First-principles data

Crystal, Symmetry, Method, Remark, Result
ZrTiO4, I-4m2, r2SCAN, -, unit cell volume 154.9 Å³; number of atoms in the cell 12; volume per atom 12.91 Å³
YBC, P-6m2, HSE06, -, unit cell volume (Z = 1) 31.44 Å³
tetragonal SiO2, I4_1/amd, PBE+D3(BJ), -, unit cell volume (Z = 4) 105.1 Å³
orthorhombic MgHfAg4, Cmmm, r2SCAN, -, unit cell volume (Z = 2) 215.5 Å³
Ta2Te3, C2/m, vdW-DF3-opt2, -, unit cell volume 521.0 Å³; number of atoms in the cell 20; volume per atom 26.05 Å³
tetragonal SiAl2, I4/mmm, PBE, -, unit cell volume (Z = 2) 94.45 Å³
Mg3ZnGe2Si2O12, P1, MACE-MPA-0+D3(BJ) (machine-learned potential), -, unit cell volume 214.8 Å³; number of atoms in the cell 20
rhombohedral ordered AlP0.25As0.5Sb0.25, R3m, PET-MAD-S 1.6 (machine-learned potential), -, unit cell volume (hexagonal axes) 572.2 Å³; number of atoms in the cell 24
orthorhombic NbWCN, Amm2, HISS, -, unit cell volume (16 atoms) 166.5 Å³; volume per atom 10.40 Å³
orthorhombic Ti2TaGe6, C222, PBEsol, -, unit cell volume (Z = 2) 280.1 Å³
orthorhombic YWO4, Cmmm, r2SCAN+U, -, unit cell volume 156.8 Å³; number of formula units Z 2
monoclinic SrHg2Sn2, P2_1/m, HSE06, -, unit cell volume 286.2 Å³; number of atoms in the cell 10
CdInS2Cl, P2/m, LDA, -, unit cell volume (5 atoms) 112.9 Å³; volume per atom 22.58 Å³
B2 PdAl, Pm-3m, PBEsol, -, unit cell volume 28.18 Å³; number of atoms in the cell 2; volume per atom 14.09 Å³
orthorhombic Ti2Zn2Sn, Cmmm, r2SCAN+rVV10+SOC, -, unit cell volume 163.4 Å³; number of atoms in the cell 10
hexagonal Ni3Pt, P6_3/mmc, HSE12s, doubtful: the cell isn't fully relaxed, unit cell volume (Z = 2) 105.4 Å³
IrPSe, P213, PET-OMat-S (machine-learned potential), -, unit cell volume (Z = 4) 200.6 Å³; volume per atom 16.72 Å³
orthorhombic La4O4TeS, Cmmm, LDA, -, unit cell volume 398.8 Å³; number of formula units Z 2
rhombohedral YSc2HfS6, R3, r2SCAN, -, "unit cell volume (hexagonal axes, Z = 3) 662.4 Å³"
orthorhombic Mg8UO4(SO4)7, Cmm2, r2SCAN0, -, unit cell volume (96 atoms) 1070 Å³
tetragonal VMn2, I4/mmm, optB88-vdW, -, unit cell volume 68.95 Å³; number of atoms in the cell 6
Si2N2O, Cmc21, RPBE, -, unit cell volume 247.2 Å³; number of formula units Z 4
trigonal Sc3GeTe2, P-3m1, rMS-RPBEl, -, unit cell volume (6 atoms) 146.5 Å³
Nb, Im-3m, GFN1-xTB (tight binding), -, unit cell volume 38.21 Å³; number of atoms in the cell 2